DFT results

According to DFT-HSE06, boron substituting for silicon in non-crystalline O66.67Hf16.67Si16.67 (remark: this method failed its lab check; a learned potential made the glass) has a standard deviation over sites of the transition level above valence band (0/-1) of 0.33 eV.